- Pd₃CuAg₂O₆ (P2/m): DFT-r2SCAN unit-cell volume (12 atoms) 155.2 Å³
- In₂CrF₄ (I4/mmm): r²SCAN+U volume of the conventional unit cell 243.7 Å³, number of atoms in the cell 14